| Formula | Symmetry | Functional | Result |
|---|---|---|---|
| NbRh3 | Pm-3m | r²SCAN+rVV10 | DOS within ~0.4 eV of EF 0.586 states/eV per atom |
| titanium iridium oxide (TiIrO₄) | I4₁md | HSE | DOS within ~0.4 eV of EF 0.289 states/eV per atom |
| CoNi7B4 | Amm2 | r²SCAN | DOS within ~0.4 eV of EF 0.623 states/eV per atom; spin polarization near EF -11.36 %; largest atomic spin magnetic moment 1.221 μB |
| scandium germanide (ScGe) | P2₁/m | HSE12 | DOS within ~0.4 eV of EF 0.354 states/eV per atom |